Calculated properties

NaYSe2 (P-3m1, No. 164) was studied in SevenNet-0 (machine-learned potential), where its cell volume equals 105.8 Å³ and its number of atoms in the cell equals 4.
Within optB86b-vdW, Co3Ga (Fm-3m, No. 225) (remark: doubtful) is found to have a cell volume V of 176.0 Å³ and a number of formula units Z of 4.
ordered GaP0.5As0.5 (Pmc21, No. 26) was studied in GFN1-xTB (tight binding), where its unit cell volume (8 atoms) equals 185.4 Å³ and its volume per atom equals 23.18 Å³.
Within PET-OMat-S (machine-learned potential), SrPt5 (P6/mmm, No. 191) is found to have a conventional cell volume of 114.7 Å³ and a number of formula units Z of 1.
SrAg2GeS3Se (P1, No. 1) was studied in PET-OMat-S+D3(BJ) (machine-learned potential), where its volume of the unit cell equals 180.8 Å³, its number of atoms in the cell equals 8 and its volume per atom equals 22.60 Å³.
CrAl (P4/nmm, No. 129) was studied in DFT (PBEsol), where its unit-cell volume (Z = 2) equals 51.13 Å³ and its volume per atom equals 12.78 Å³.
delta-CsSnI3 was studied in vdW-DF-cx, where its volume of the unit cell (Z = 4) equals 855.2 Å³ and its volume per atom equals 42.76 Å³.
Within r²SCAN+SOC, Sc3HfAl8 (P3m1, No. 156) is found to have a cell volume V of 212.4 Å³, a number of formula units Z of 1 and a volume per atom of 17.70 Å³.
Within r²SCAN+D3(BJ), LaFAt2 (R3m, No. 160) is found to have a unit-cell volume (hexagonal axes, Z = 3) of 396.3 Å³ and a volume per atom of 33.02 Å³.
K2Sb2STe2Se (P1) was studied in hybrid DFT (HSE06), where its volume of the conventional unit cell equals 299.8 Å³ and its number of atoms in the cell equals 8.
Ta8CoSi3 (P4/mcc, No. 124) was studied in DFT (r2SCAN), where its conventional cell volume equals 381.4 Å³ and its number of formula units Z equals 2.
Within DFT (r2SCAN), CoV2RuO6 (R3) (remark: doubtful) is found to have a cell volume (hexagonal axes) of 298.2 Å³, a number of atoms in the cell of 30 and a volume per atom of 9.940 Å³.